Calculated properties

## CaCu2GaGe (Imm2)
r²SCAN results
optical reflectivity R at 450 nm: 54 %
optical reflectivity R at 550 nm: 49 %
optical reflectivity R at 633 nm: 47 %
optical reflectivity R at 650 nm: 47 %

## SrMgGe (P-62m, #189)
r²SCAN results
optical reflectivity R at 450 nm: 54 %
optical reflectivity R at 550 nm: 57 %
optical reflectivity R at 633 nm: 60 %
optical reflectivity R at 650 nm: 61 %